Calculated properties

alpha-aluminum fluoride (R-3c, No. 167), Si_Al center by hybrid DFT (HSE06) => (1+/1−) transition level above the valence band 8.70 eV, (1+/1−) transition level below the conduction band 1.82 eV
CaB2C2 (I4/mcm), Li on Ca's site by r²SCAN with HSE06 band edges => (0/1−) acceptor level above the valence band 0.02 eV, (0/1−) acceptor level below the conduction band 0.97 eV